Computed values

1. AgMg2GaTe4 (space group I-42m), Ag vacancy: HSE06 (remark: further charges may be stable) acceptor ionization energy (0/-) 0.08 eV, (0/-) level's depth below the conduction band minimum 2.10 eV
2. alpha-Al<sub>2</sub>O<sub>3</sub>, oxygen-carbon pair (O<sub>i</sub>–C<sub>Al</sub>): HSE06 (remark: some electrons of C_Al–O_i(-5) may be the host's own; C_Al–O_i(-5) may not be converged; C_Al–O_i(-7) is lower with its parts further apart; the host may rearrange around C_Al–O_i(-7); some electrons of C_Al–O_i(-7) may be the host's own; C_Al–O_i(-7) may not be converged) (5-/7-) level relative to the valence band maximum 7.69 eV, (5-/7-) level's depth below the conduction band minimum 0.42 eV
3. cubic CdZn<sub>3</sub>Te<sub>4</sub> (space group P-43m, #215), missing tellurium atom (VTe): r²SCAN+rVV10 with HSE06 band edges (2+/0) level relative to the valence band maximum 0.73 eV, (2+/0) level's depth below the conduction band minimum 1.31 eV, (0/2-) level relative to the valence band maximum 1.53 eV, (0/2-) level's depth below the conduction band minimum 0.51 eV
4. tetragonal BeO (space group P4<sub>2</sub>/mnm, #136), lithium-for-beryllium substitution (LiBe): DD-RSH-CAM (remark: further charges may be stable) acceptor ionization energy (0/-) 2.63 eV, (0/-) level's depth below the conduction band minimum 8.71 eV
5. orthorhombic Ca<sub>5</sub>Al<sub>2</sub>P<sub>6</sub> (space group Pbam, #55), missing phosphorus atom (VP), Wyckoff site 4h, x = 0.01, y = 0.41, z = 0.5: DD-RSH-CAM (remark: further charges may be stable) (+/0) level relative to the valence band maximum 0.76 eV, donor ionization energy (+/0) 0.53 eV, acceptor ionization energy (0/-) 1.03 eV, (0/-) level's depth below the conduction band minimum 0.26 eV
6. 4H-SiC (space group P63mc), Si on C's site, site 2a at 0 0 0.19: DD-RSH-CAM (remark: further charges may be stable) (+/0) level relative to the valence band maximum 0.49 eV, donor ionization energy (+/0) 2.87 eV
7. rhombohedral Mg<sub>4</sub>HgS<sub>5</sub> (space group R3m, #160), native sulfur interstitial (S<sub>i</sub>): r²SCAN with HSE06 band edges (2+/0) level relative to the valence band maximum 0.34 eV, (2+/0) level's depth below the conduction band minimum 1.94 eV
8. cubic GaAl<sub>3</sub>P<sub>4</sub> (space group P-43m, #215), missing phosphorus atom (VP): r²SCAN with HSE06 band edges (remark: further charges may be stable) (3+/+) level relative to the valence band maximum 0.40 eV, (3+/+) level's depth below the conduction band minimum 1.91 eV, (+/0) level relative to the valence band maximum 1.55 eV, donor ionization energy (+/0) 0.77 eV, acceptor ionization energy (0/-) 1.62 eV, (0/-) level's depth below the conduction band minimum 0.69 eV
9. fluorite CaF<sub>2</sub>, interstitial copper (Cu<sub>i</sub>): r²SCAN with HSE06 band edges acceptor ionization energy (0/-) 7.50 eV, (0/-) level's depth below the conduction band minimum 1.94 eV
10. alpha-SnO (space group P4/nmm), K on Sn's site next to a vacancy of O: r²SCAN (remark: at or just beyond a band edge in HSE06) (+/-) level relative to the valence band maximum 0.42 eV
11. wurtzite AlN (space group P63mc), Ga on Al's site next to Y on Al's site: PBE0 (+/0) level relative to the valence band maximum 0.50 eV
12. La2SiO4Se (space group Pbcm), O vacancy, site 8e at 0.23 0.58 0.03: r²SCAN with HSE06 band edges (2+/0) level relative to the valence band maximum 0.82 eV, (2+/0) level's depth below the conduction band minimum 2.93 eV, acceptor ionization energy (0/-) 3.12 eV, (0/-) level's depth below the conduction band minimum 0.64 eV, (-/2-) level relative to the valence band maximum 3.25 eV, (-/2-) level's depth below the conduction band minimum 0.50 eV
13. monoclinic Hg<sub>2</sub>(AsO<sub>4</sub>)F (space group C2/c, #15), fluorine on the oxygen site (FO), frac. coords [0.09, 0.06, 0.14], Wyckoff symbol 8f: DD-RSH-CAM (+/0) level relative to the valence band maximum 3.72 eV, donor ionization energy (+/0) 0.03 eV
14. tetragonal DyNbO<sub>4</sub>, native oxygen interstitial (O<sub>i</sub>): r²SCAN with HSE06 band edges (remark: 4f levels left out) (2+/+) level relative to the valence band maximum 0.83 eV, (2+/+) level's depth below the conduction band minimum 4.63 eV, (+/0) level relative to the valence band maximum 0.93 eV, donor ionization energy (+/0) 4.53 eV, (0/2-) level relative to the valence band maximum 2.54 eV, (0/2-) level's depth below the conduction band minimum 2.92 eV
15. monoclinic Sb<sub>2</sub>S<sub>3</sub> (space group C2/m, #12), native sulfur interstitial (S<sub>i</sub>): HSE06 (remark: further charges may be stable) (2+/0) level relative to the valence band maximum 0.71 eV, (2+/0) level's depth below the conduction band minimum 1.05 eV, (0/2-) level relative to the valence band maximum 0.81 eV, (0/2-) level's depth below the conduction band minimum 0.96 eV
16. rhombohedral Zn<sub>4</sub>SeS<sub>3</sub> (space group R3m, #160), nickel-for-zinc substitution (NiZn), crystallographic site 3a located at 0, 0, 0: r²SCAN with HSE06 band edges (+/0) level relative to the valence band maximum 0.20 eV, donor ionization energy (+/0) 2.52 eV, acceptor ionization energy (0/-) 2.00 eV, (0/-) level's depth below the conduction band minimum 0.72 eV